DFT results

Formula & Symmetry & Theory & Remark & Result \\
\hline
Li$_{2}$NbS$_{4}$V & Pmma, orthorhombic & r²SCAN+rVV10 & - & magnetic moment 0.00 μB/formula unit \\
In$_{2}$N$_{2}$Ni$_{5}$Zn & I4/mmm, tetragonal & revTPSS & - & net magnetic moment 0.00 μB/formula unit \\
wurtzite ZnO & P63mc & HSE06 & - & magnetic moment 0.00 μB per formula unit \\
AlBaF$_{6}$Rb & F$\bar{4}$3m, cubic & HSE06 & - & net magnetic moment 0.00 μB per formula unit \\
BaBr$_{2}$O$_{6}$ & Fdd2, orthorhombic & r2SCAN & - & magnetic moment 0.00 μB per formula unit \\
NiSeV & Pnma, orthorhombic & PBE & - & net moment 0.00 μB per formula unit \\
C$_{2}$CrTa & R$\bar{3}$m, rhombohedral & LDA & another spin order may be lower & total spin moment 0.69 μB/formula unit \\
Se$_{6}$SnTi$_{2}$ & P$\bar{3}$1m, trigonal & r²SCAN+rVV10 & - & total magnetic moment 0.00 μB/formula unit \\
Ba$_{4}$O$_{16}$OsSn$_{11}$ & P1, triclinic & HSEsol & the magnetic order is undecided & total spin moment 2.00 μB/formula unit \\
Cl$_{2}$Li$_{5}$N & R$\bar{3}$m, rhombohedral & r2SCAN & - & net magnetic moment per formula unit 0.00 μB \\
Bi$_{2}$MnSe$_{2}$Te$_{2}$ & R$\bar{3}$m, rhombohedral & PBE+D3(BJ) & another spin order may be lower & total magnetic moment 5.00 μB per formula unit \\
distorted perovskite CaHfS$_{3}$ & - & r²SCAN+D3 & - & magnetic moment per formula unit 0.00 μB \\
AgTeTl & I4/m, tetragonal & r²SCAN+rVV10 & - & magnetic moment per formula unit 0.00 μB \\
Co$_{2}$Fe$_{3}$Ni$_{7}$ & Pmmm, orthorhombic & rSCAN & another spin order may be lower & magnetic moment 17.26 μB/formula unit \\
stannite Cu2CdSiTe4 & I-42m & r2SCAN & - & total magnetic moment 0.00 μB/formula unit \\
CdZn15Be16Te32 & I-4m2 & HSEsol & - & net moment 0.00 μB/formula unit \\
C$_{4}$I$_{5}$K$_{2}$Pt$_{2}$Rb$_{7}$ & C2/m, monoclinic & r²SCAN+rVV10 & - & net moment 0.00 μB/formula unit \\
MoSnTe$_{8}$Zr$_{2}$ & P2/m, monoclinic & SCAN & not the ground state & total magnetic moment 1.35 μB/formula unit \\
B$_{2}$Be$_{2}$Mn & C2/m, monoclinic & r2SCAN & - & net magnetic moment 0.00 μB/formula unit \\
MgSc$_{5}$ & R$\bar{3}$m, rhombohedral & r2SCAN & - & magnetic moment 4.22 μB per formula unit \\
Zn4SiN4 & Cmcm & r2SCAN & - & magnetic moment per formula unit 0.00 μB \\
Ca2VO4 & Fd-3m & r2SCAN & the magnetic order is undecided & net moment per formula unit 0.00 μB \\
STeZn$_{2}$ & Cm, monoclinic & r2SCAN & - & magnetic moment 0.00 μB per formula unit \\
Ag$_{2}$O$_{7}$SbTe & Imma, orthorhombic & r2SCAN & - & total spin moment per formula unit 1.22 μB \\